Simulation summary

| compound | symmetry | method | surface formation energy [J/m²] |
|---|---|---|---|
| intermetallic Mg<sub>5</sub>Ag(100) slab | Amm2 | r2SCAN | 0.68 |
| SbAsTe<sub>3</sub>(201) slab | C2/m | r²SCAN+rVV10 | 0.22 |